Calculated properties

Sc5AsSe4 (Immm) by DFT (r2SCAN) -> resistivity temperature coefficient α at 300 K 0.36 % per K, volume resistivity at 77 K 6.2 uOhm cm, ρ_wire (8 nm, 300 K, best of three axes) 45 uOhm cm, current-weighted carrier mean free path ℓ (300 K) 3.3 nm, Drude scattering time τ at 300 K 5.0 fs, electron thermal conductivity k_e at 300 K (WF law) 20 W m⁻¹ K⁻¹
Cu7Ag (P4/mmm, no. 123) by DFT (r2SCAN) -> resistivity temperature coefficient α at 300 K 0.36 % per K, volume resistivity at 77 K 0.34 uOhm cm, ρ_wire (8 nm, 300 K, best of three axes) 8.7 uOhm cm, current-weighted carrier mean free path ℓ (300 K) 35 nm, Drude scattering time τ at 300 K 30 fs, electron thermal conductivity k_e at 300 K (WF law) 340 W m⁻¹ K⁻¹
CsCl-type YMg by DFT (r2SCAN) -> resistivity temperature coefficient α at 300 K 0.36 % per K, volume resistivity at 77 K 5.3 uOhm cm, ρ_wire (8 nm, 300 K, best of three axes) 46 uOhm cm, current-weighted carrier mean free path ℓ (300 K) 4.2 nm, Drude scattering time τ at 300 K 9.1 fs, electron thermal conductivity k_e at 300 K (WF law) 24 W m⁻¹ K⁻¹
SrPdIn (Pnma, no. 62) by DFT (r2SCAN) -> resistivity temperature coefficient α at 300 K 0.34 % per K, volume resistivity at 77 K 5.2 uOhm cm, ρ_wire (8 nm, 300 K, best of three axes) 24 uOhm cm, current-weighted carrier mean free path ℓ (300 K) 8.5 nm, Drude scattering time τ at 300 K 13 fs, electron thermal conductivity k_e at 300 K (WF law) 29 W m⁻¹ K⁻¹
HfMoAs (P-62m, no. 189) by PBEsol with spin–orbit coupling -> resistivity temperature coefficient α at 300 K 0.37 % per K, volume resistivity at 77 K 9.7 uOhm cm, ρ_wire (8 nm, 300 K, best of three axes) 47 uOhm cm, current-weighted carrier mean free path ℓ (300 K) 5.2 nm, Drude scattering time τ at 300 K 15 fs, electron thermal conductivity k_e at 300 K (WF law) 11 W m⁻¹ K⁻¹
NbRh3 (Pm-3m, no. 221) by DFT (r2SCAN) -> resistivity temperature coefficient α at 300 K 0.37 % per K, volume resistivity at 77 K 1.1 uOhm cm, ρ_wire (8 nm, 300 K, best of three axes) 20 uOhm cm, current-weighted carrier mean free path ℓ (300 K) 13 nm, Drude scattering time τ at 300 K 17 fs, electron thermal conductivity k_e at 300 K (WF law) 86 W m⁻¹ K⁻¹
Ti4BN2 (Cmcm) by DFT (r2SCAN) -> resistivity temperature coefficient α at 300 K 0.46 % per K, volume resistivity at 77 K 2.6 uOhm cm, ρ_wire (8 nm, 300 K, best of three axes) 43 uOhm cm, current-weighted carrier mean free path ℓ (300 K) 5.7 nm, Drude scattering time τ at 300 K 15 fs, electron thermal conductivity k_e at 300 K (WF law) 19 W m⁻¹ K⁻¹
Cu2HfIn (Fm-3m, no. 225) by PBEsol with spin–orbit coupling -> resistivity temperature coefficient α at 300 K 0.35 % per K, volume resistivity at 77 K 2.6 uOhm cm, ρ_wire (8 nm, 300 K, best of three axes) 24 uOhm cm, current-weighted carrier mean free path ℓ (300 K) 9.6 nm, Drude scattering time τ at 300 K 13 fs, electron thermal conductivity k_e at 300 K (WF law) 56 W m⁻¹ K⁻¹
YNiC (P42/mmc, no. 131) by DFT (r2SCAN) -> resistivity temperature coefficient α at 300 K 0.42 % per K, volume resistivity at 77 K 1.0 uOhm cm, ρ_wire (8 nm, 300 K, best of three axes) 12 uOhm cm, current-weighted carrier mean free path ℓ (300 K) 20 nm, Drude scattering time τ at 300 K 41 fs, electron thermal conductivity k_e at 300 K (WF law) 82 W m⁻¹ K⁻¹
PdTeI (P42/mmc, no. 131) by DFT (r2SCAN) -> resistivity temperature coefficient α at 300 K 0.34 % per K, volume resistivity at 77 K 16 uOhm cm, ρ_wire (8 nm, 300 K, best of three axes) 28 uOhm cm, current-weighted carrier mean free path ℓ (300 K) 5.4 nm, Drude scattering time τ at 300 K 4.6 fs, electron thermal conductivity k_e at 300 K (WF law) 11 W m⁻¹ K⁻¹
Sr2CuGa7 (P-4m2, no. 115) by DFT (r2SCAN) -> resistivity temperature coefficient α at 300 K 0.35 % per K, volume resistivity at 77 K 6.5 uOhm cm, ρ_wire (8 nm, 300 K, best of three axes) 40 uOhm cm, current-weighted carrier mean free path ℓ (300 K) 5.8 nm, Drude scattering time τ at 300 K 6.7 fs, electron thermal conductivity k_e at 300 K (WF law) 23 W m⁻¹ K⁻¹
PrZn3 (Pnma, no. 62) by DFT (r2SCAN) -> resistivity temperature coefficient α at 300 K 0.34 % per K, volume resistivity at 77 K 19 uOhm cm, ρ_wire (8 nm, 300 K, best of three axes) 99 uOhm cm, current-weighted carrier mean free path ℓ (300 K) 2.4 nm, Drude scattering time τ at 300 K 5.2 fs, electron thermal conductivity k_e at 300 K (WF law) 8.1 W m⁻¹ K⁻¹
SrIrP (P213, no. 198) by PBEsol with spin–orbit coupling -> resistivity temperature coefficient α at 300 K 0.38 % per K, volume resistivity at 77 K 8.0 uOhm cm, ρ_wire (8 nm, 300 K, best of three axes) 88 uOhm cm, current-weighted carrier mean free path ℓ (300 K) 8.1 nm, Drude scattering time τ at 300 K 17 fs, electron thermal conductivity k_e at 300 K (WF law) 14 W m⁻¹ K⁻¹
Ni2SbTe2 (P63/mmc, no. 194) by DFT (r2SCAN) -> resistivity temperature coefficient α at 300 K 0.35 % per K, volume resistivity at 77 K 5.8 uOhm cm, ρ_wire (8 nm, 300 K, best of three axes) 39 uOhm cm, current-weighted carrier mean free path ℓ (300 K) 7.7 nm, Drude scattering time τ at 300 K 14 fs, electron thermal conductivity k_e at 300 K (WF law) 24 W m⁻¹ K⁻¹
PtSnSi (R-3m, no. 166) by DFT (r2SCAN) -> resistivity temperature coefficient α at 300 K 0.35 % per K, volume resistivity at 77 K 3.4 uOhm cm, ρ_wire (8 nm, 300 K, best of three axes) 23 uOhm cm, current-weighted carrier mean free path ℓ (300 K) 6.7 nm, Drude scattering time τ at 300 K 5.8 fs, electron thermal conductivity k_e at 300 K (WF law) 45 W m⁻¹ K⁻¹
4H-Au (P63/mmc) by DFT (r2SCAN) -> resistivity temperature coefficient α at 300 K 0.34 % per K, volume resistivity at 77 K 0.71 uOhm cm, ρ_wire (8 nm, 300 K, best of three axes) 9.7 uOhm cm, current-weighted carrier mean free path ℓ (300 K) 28 nm, Drude scattering time τ at 300 K 19 fs, electron thermal conductivity k_e at 300 K (WF law) 230 W m⁻¹ K⁻¹
SmPd2Ga2 (I4/mmm, no. 139) by DFT (r2SCAN) -> resistivity temperature coefficient α at 300 K 0.35 % per K, volume resistivity at 77 K 4.9 uOhm cm, ρ_wire (8 nm, 300 K, best of three axes) 33 uOhm cm, current-weighted carrier mean free path ℓ (300 K) 4.7 nm, Drude scattering time τ at 300 K 6.7 fs, electron thermal conductivity k_e at 300 K (WF law) 30 W m⁻¹ K⁻¹
Pr3Cu4Sn4 (Immm) by DFT (r2SCAN) -> resistivity temperature coefficient α at 300 K 0.35 % per K, volume resistivity at 77 K 5.0 uOhm cm, ρ_wire (8 nm, 300 K, best of three axes) 36 uOhm cm, current-weighted carrier mean free path ℓ (300 K) 15 nm, Drude scattering time τ at 300 K 22 fs, electron thermal conductivity k_e at 300 K (WF law) 28 W m⁻¹ K⁻¹
Ba2Ni5Ge4 (C2/m, no. 12) by DFT (r2SCAN) -> resistivity temperature coefficient α at 300 K 0.35 % per K, volume resistivity at 77 K 14 uOhm cm, ρ_wire (8 nm, 300 K, best of three axes) 46 uOhm cm, current-weighted carrier mean free path ℓ (300 K) 3.4 nm, Drude scattering time τ at 300 K 7.9 fs, electron thermal conductivity k_e at 300 K (WF law) 11 W m⁻¹ K⁻¹
Co3Al3Si4 (Im-3m, no. 229) by DFT (r2SCAN) -> resistivity temperature coefficient α at 300 K 0.40 % per K, volume resistivity at 77 K 3.4 uOhm cm, ρ_wire (8 nm, 300 K, best of three axes) 57 uOhm cm, current-weighted carrier mean free path ℓ (300 K) 7.5 nm, Drude scattering time τ at 300 K 14 fs, electron thermal conductivity k_e at 300 K (WF law) 24 W m⁻¹ K⁻¹
LaNi4Si (Cmmm, no. 65) by DFT (r2SCAN) -> resistivity temperature coefficient α at 300 K 0.37 % per K, volume resistivity at 77 K 3.8 uOhm cm, ρ_wire (8 nm, 300 K, best of three axes) 31 uOhm cm, current-weighted carrier mean free path ℓ (300 K) 5.3 nm, Drude scattering time τ at 300 K 12 fs, electron thermal conductivity k_e at 300 K (WF law) 28 W m⁻¹ K⁻¹